Task: estimate the r²SCAN result for tetragonal MgRhIn5 (P4/mmm).
Answer: wavelength of the dip in R(λ) 400 nm and reflectance at the dip minimum 63 %

Q: What does r²SCAN give for rhombohedral Pt6Ga8Ge (R-3)?
A: The wavelength of the dip in R(λ) is 700 nm and the reflectance at the dip minimum is 54 %.

Q: What does r²SCAN give for orthorhombic SrIrIn3 (Imma)?
A: The wavelength of the dip in R(λ) is 540 nm and the reflectance at the dip minimum is 47 %.

Task: estimate the r²SCAN result for orthorhombic Mg8RuCu2 (Immm).
Answer: wavelength of the dip in R(λ) 520 nm and reflectance at the dip minimum 64 %

Task: estimate the r2SCAN+rVV10 result for orthorhombic K3AgSe4 (Immm).
Answer: wavelength of the dip in R(λ) 590 nm and reflectance at the dip minimum 7 %

Q: What does r²SCAN give for hexagonal Y3NiRh2In3 (P-62m)?
A: The wavelength of the dip in R(λ) is 650 nm and the reflectance at the dip minimum is 48 %.

Q: What does r²SCAN give for tetragonal ScZn2Al2 (I4/mmm)?
A: The wavelength of the dip in R(λ) is 440 nm and the reflectance at the dip minimum is 56 %.

Q: What does r²SCAN give for tetragonal ordered Hf0.5Ti0.5Rh (P4/mmm)?
A: The wavelength of the dip in R(λ) is 510 nm and the reflectance at the dip minimum is 45 %.

Task: estimate the r²SCAN result for ScMgAgGa (F-43m).
Answer: wavelength of the dip in R(λ) 480 nm and reflectance at the dip minimum 40 %

Task: estimate the r²SCAN result for monoclinic ordered YSn0.5Si0.5 (P2_1/m).
Answer: wavelength of the dip in R(λ) 690 nm and reflectance at the dip minimum 40 %